Be₂CdZnTe₂Se₂ in Cm by PET-OMat-S (machine-learned potential) -> conventional cell volume 391.0 Å³, number of atoms in the cell 16
In₂B₂PSb₃ in P3m1 by rMS-RPBEl -> conventional cell volume (8 atoms) 192.0 Å³, volume per atom 24.00 Å³
TlBaPaS₄ in I4mm by r2SCAN+rVV10 -> conventional cell volume (Z = 2) 427.6 Å³
Be₄SeS₃ in I-42m by HSE06 -> conventional cell volume 239.0 Å³, number of formula units Z 2
Zr₄CoNi in I422 by PBEsol -> conventional cell volume (12 atoms) 211.3 Å³
WP in P-6m2 by PBE -> conventional cell volume 29.53 Å³, number of atoms in the cell 2
Sc₂AsS in C2/m by r2SCAN-L -> conventional cell volume 152.5 Å³, number of formula units Z 2
Sn₂AlBiO₆ in Fm-3m by PBEsol -> conventional cell volume (Z = 4) 501.8 Å³, volume per atom 12.54 Å³
Cd₄SeS₃ in Amm2 by Stillinger-Weber (force field) -> conventional cell volume 446.8 Å³, number of formula units Z 2
MgSnC₂N₄ in R-3m by WC -> conventional cell volume (hexagonal axes, Z = 3) 322.6 Å³
DyIr₂Si₂ in I4/mmm by r²SCAN -> conventional cell volume (Z = 2) 164.8 Å³, volume per atom 16.48 Å³
V₅S₄ in I4/m by r²SCAN -> conventional cell volume (18 atoms) 252.6 Å³